| crystal | symmetry | system | theory | median mean free path (MFP) of heat-conducting phonons [nm] | median heat-carrier speed [km s⁻¹] | median phonon scattering time for heat-carrying modes [ps] |
|---|---|---|---|---|---|---|
| SnIn2CoO6 | R3 | T = 600 K | r2SCAN+U | 34 | 3.0 | 8.7 |
| scheelite-type MoCaO4 | - | T = 300 K | r²SCAN | 12 | 2.8 | 4.1 |
| In2CaF8 | C2/m | T = 300 K | r²SCAN | 8.7 | 2.5 | 3.0 |
| SrMn4O8 | C2/m | at 300 K | r2SCAN+U | 19 | 3.9 | 4.6 |
| CaYAgTe3 | Pnma | at 300 K | r2SCAN+rVV10 | 41 | 1.7 | 21 |
| ordered Hg0.5Zn0.5Te | Pna2_1 | T = 300 K | r2SCAN+rVV10 | 30 | 1.4 | 26 |
| ordered Ba0.5Ca0.5MgGe | P-3m1 | T = 300 K | r²SCAN | 11 | 2.4 | 4.6 |
| βII-ZnLi2SiO4 | - | T = 300 K | r²SCAN | 110 | 3.4 | 26 |
| Bi2ErO4Br | P4/mmm | T = 600 K | r²SCAN | 14 | 2.1 | 6.4 |
| perovskite ScPrO3 | - | T = 600 K | r²SCAN | 33 | 3.3 | 8.4 |
| barbosalite (Fe3P2O10H2) | - | T = 600 K | r2SCAN+U | 4.6 | 3.1 | 1.3 |
| Zr2FePtBi2 | I-42d | at 300 K | r²SCAN | 61 | 2.1 | 25 |
| MgCdTe2 | I-42d | at 300 K | r2SCAN+rVV10 | 190 | 1.7 | 99 |
| BiRhS | P213 | at 600 K | r²SCAN | 170 | 2.3 | 66 |
| SrBa2Sb2 | P-3m1 | T = 300 K | r2SCAN+rVV10 | 16 | 1.7 | 8.4 |
| Zr5Ge3 | P6_3/mcm | T = 600 K | r²SCAN | 21 | 2.7 | 8.4 |
| Ti2MgO5 | Cmcm | T = 300 K | r²SCAN | 8.6 | 3.2 | 3.0 |
| murdochite-type MnMg6O8 | - | T = 600 K | r2SCAN+U | 16 | 5.2 | 3.3 |
| M-TaErO4 | - | T = 600 K | r²SCAN | 8.8 | 2.7 | 3.1 |
| CuFeCr4S8 | F-43m | at 300 K | r²SCAN | 130 | 3.2 | 32 |
| Cr4GeTe8 | F-43m | T = 300 K | r2SCAN+rVV10 | 73 | 1.6 | 44 |
| ordered MgSn0.5Si0.5As2 | I-4 | T = 600 K | r2SCAN+rVV10 | 110 | 2.4 | 37 |
| Sc2Se3 | Fddd | T = 300 K | r²SCAN | 62 | 2.5 | 20 |
| AsSeI | P2_1/c | T = 600 K | r2SCAN+rVV10 | 5.4 | 1.3 | 4.0 |